Simulation summary

1. MoSc$_3$N$_4$ (P2/c): r²SCAN unit cell volume 173.1 Å³, number of formula units Z 2
2. SnGeSe$_2$ (Cm): SevenNet-0 (machine-learned potential) cell volume V 213.5 Å³, number of atoms in the cell 8
3. AlGaSb$_2$ (R3m): GGA-PBE unit cell volume (hexagonal axes) 363.4 Å³, number of atoms in the cell 12, volume per atom 30.29 Å³
4. SnGaKO$_4$ (Pmc2$_1$): r²SCAN volume of the conventional unit cell (28 atoms) 336.6 Å³, volume per atom 12.02 Å³
5. AlGa2PO7 (Cm): r²SCAN volume of the unit cell 236.1 Å³, number of atoms in the cell 22
6. Zn3Sb2 (Pn-3m): LDA unit cell volume 232.3 Å³, number of formula units Z 2
7. LiMg4CrF12 (P21212): r²SCAN unit cell volume (Z = 2) 387.7 Å³
8. Rh$_2$SrGe$_2$ (I4/mmm): r²SCAN unit cell volume (Z = 2) 190.7 Å³, volume per atom 19.07 Å³
9. In2GaAlS6 (P-6m2): PET-OMat-S (machine-learned potential) volume of the conventional unit cell 214.4 Å³, number of formula units Z 1
10. GaInCu$_2$Se$_4$ (I-42m): r²SCAN+SOC volume of the conventional unit cell 370.0 Å³, number of formula units Z 2
11. Al$_4$Ga$_2$Sr (Cmmm): r²SCAN volume of the unit cell (14 atoms) 276.1 Å³, volume per atom 19.72 Å³
12. PbBF$_5$ (Pmn2$_1$): r²SCAN cell volume V (Z = 2) 171.8 Å³